Co4 Mo1 Ti5 (P4/mmm) by PBEsol => conventional cell volume 131.4 Å³, number of atoms in the cell 10, volume per atom 13.14 Å³
Mn3 Mo13 (Amm2) by r2SCAN => conventional cell volume 489.6 Å³, number of formula units Z 2
F1 Hg2 I1 Sr1 (P4/nmm) by r2SCAN+rVV10 => conventional cell volume (10 atoms) 275.4 Å³
Ca1 O6 Sr1 Ti2 (I4mm) by rigid-ion Morse (force field) (remark: doubtful) => conventional cell volume (20 atoms) 234.9 Å³
wurtzite magnesium oxide by r2SCAN => conventional cell volume (Z = 2) 46.93 Å³
HfSi2O6 (C222) by BLYP => conventional cell volume (18 atoms) 315.5 Å³, volume per atom 17.53 Å³
Nb1 Ni2 Ta1 (P4/mmm) by PET-OMAD-S (machine-learned potential) => conventional cell volume 55.41 Å³, number of formula units Z 1
Ga4Al4Se7S (P3m1) by r2SCAN+D3(BJ) => conventional cell volume 389.3 Å³, number of atoms in the cell 16
monoclinic hafnia (P21/c) by BEEF-vdW => conventional cell volume (Z = 4) 142.3 Å³, volume per atom 11.86 Å³
Co1 F6 In1 Tl1 (C2/m) by r2SCAN+U => conventional cell volume (36 atoms) 630.7 Å³, volume per atom 17.52 Å³
Ac1 Th2 (I4/mmm) by PBEsol => conventional cell volume (Z = 2) 200.5 Å³
Cl6 Cs2 Fr1 I3 (C2/m) by PBEsol => conventional cell volume 833.8 Å³, number of formula units Z 2
Br5 Fe3 O2 (Imm2) by PBE+U => conventional cell volume (Z = 2) 648.8 Å³
Cu8Si3Ge (I4mm) by PET-OMAD-S (machine-learned potential) => conventional cell volume 305.7 Å³, number of formula units Z 2
K1 Nb1 O2 S1 (P4mm) by MACE-MPA-0 (machine-learned potential) => conventional cell volume 97.70 Å³, number of formula units Z 1
Cu2 S2 Se2 Si1 Zn1 (Fmm2) by r2SCAN => conventional cell volume 622.2 Å³, number of formula units Z 4
Fe1 La1 O6 Ti1 Zn1 (Pc) by r2SCAN+U => conventional cell volume 242.2 Å³, number of formula units Z 2
As1 N9 (P21/c) by r2SCAN => conventional cell volume (40 atoms) 590.4 Å³, volume per atom 14.76 Å³
Ag1 Bi1 F4 (P4/mmm) by PBEsol+D3(BJ) => conventional cell volume 88.16 Å³, number of formula units Z 1, volume per atom 14.69 Å³
Cs2 Sn1 Te4 Zn1 (I-42m) by r2SCAN+SOC => conventional cell volume (Z = 2) 627.5 Å³
As1 Ca1 Cd1 Na1 (F-43m) by HSE06 => conventional cell volume 393.4 Å³, number of atoms in the cell 16, volume per atom 24.59 Å³
iron dioxide (C2/m) by r2SCAN => conventional cell volume 66.66 Å³, number of formula units Z 2
Br1 Cu1 O1 Pb1 (P21/m) by rev-vdW-DF2 => conventional cell volume 176.1 Å³, number of atoms in the cell 8
molybdenum sesquisulfide (P21/m) by LDA => conventional cell volume 155.8 Å³, number of formula units Z 2, volume per atom 15.58 Å³